Calculated properties

Calculations on BaSm2S4 in Pnma (at 300 K) with r²SCAN+rVV10 yield an a-axis κ_ph within one 100 nm crystallite of 1.2 W/mK, a κ_L along b in a single 100 nm grain of 3.0 W/mK and a c-axis κ_ph within one 100 nm crystallite of 1.4 W/mK.